First-principles data

AgAs2Cs2O7 (Imm2); r2SCAN; largest local moment: 0.42 μB; magnetization: 0.00 T
wurtzite BeO (P6_3mc); WC; harmonic average of the effective mass of holes over crystal directions: 0.897 m0
GeMnN2 (Pna2_1); r2SCAN; largest local moment: 3.86 μB; magnetization: 0.00 T; energy of the lowest non-ferromagnetic order relative to the ferromagnetic state: -224.1 meV per magnetic atom [measured: ordered moment 3.5 μB (for Mn, 298 K)]
AgInTe2 (I-42d); r²SCAN+rVV10; mass per unit volume: 5.93 g/cm³; formation energy with respect to competing phases: -20 meV per atom; cohesive energy of the solid: 3.03 eV atom⁻¹ [measured: density 6.12 g/cm³ (chalcopyrite, X-ray), cohesive energy 2.68 eV per atom (heat of atomization)]
F13Mn2Rb3Sb2 (C2/m); r²SCAN+U; magnetization M: 0.00 μB/atom
B2CaO4 (C2); r2SCAN; calculated minimum vertical gap between the valence and conduction bands: 6.00 eV
Cs2F2Hg (P4/nmm); HSE06; calculated band gap: 1.30 eV
IrSb (P6_3/mmc); r2SCAN; 300 K resistivity of 8-nm-wide square nanowires calculated with the r²SCAN functional: 32.0 μΩ-cm
GaGeHSr (P3m1); r²SCAN+rVV10; mass per unit volume: 5.08 g/cm³; formation energy with respect to competing phases: -51 meV per atom; cohesive energy of the solid: 3.45 eV atom⁻¹
cubic BaZrO3 (Pm-3m); Pollmann-Büttner model on r²SCAN+rVV10, with the ions' screening; direct excitonic binding energy corrected for screening by lattice polarization: 0.0057 eV; direct exciton radius including ionic screening: 15.0 Å
BiPd3Tl2 (P6/mmm); r²SCAN+rVV10; formation energy per atom: -0.18 eV atom⁻¹
CuKTe2 (P4/nmm); LDA; V/N: 26.9 A^3/atom